Calculated properties

| formula | space group | system | theory | m_e* (HSE06, lightest direction) [m_0] | HSE06 electron effective mass along the heaviest direction [m_0] | assured electron DOS mass m_de calculated with the HSE06 hybrid functional [m_0] | n-type Fermi surface complexity factor N_v*K* from HSE06 | assured HSE06 conduction-band complexity factor | minimum same-k energy spacing from the lowest conduction band to the next near the conduction band minimum in HSE06 [eV] |
|---|---|---|---|---|---|---|---|---|---|
| Ga₁₄InSb₃As₁₂ | I4̄ | carriers: electrons | hybrid DFT (HSE06) | 0.06 | 0.06 | 0.06 | 0.9 | 0.9 | 0.71 |